DFT results

Mo1 O7 Pr3 in No. 19 by r2SCAN+U shifted to the HSE06 gap (remark: 4f levels left out) -> calculated optical absorption onset relative to Eg 0.17 eV, direct absorption edge (α = 10 μm⁻¹) 3.47 eV, absorption coefficient at 589 nm from direct transitions 0.00 per μm, ideal solar conversion efficiency of a 0.5 micron thick PV cell without phonon-assisted absorption 9.8 %